formula, symmetry, case, method, result
ScCu2Sn2, I4/mmm, -, DFT (r2SCAN), unscreened plasma energy of free electrons 4.18 eV; lowest plasmon 14.51 eV; plasmonic quality −ε1/ε2 at 633 nm 0.16; sunlight absorbed by an opaque piece 43 %; daylight through a 10 nm film 26 %; width of hyperbolic range 0.00 eV
Fe2BP3O12, P6_3/m, at 600 kelvin, r2SCAN+U, cubic forces at classical thermal displacements percent of harmonic 18; four phonon percent of heat carrying phonons scattering 27; tunnelling percent of conductivity 27